DFT-r2SCAN gives Ta₂TiN₃ [Cm] an average Ti-site bond length (6 nearest neighbors) of 2.199 angstrom.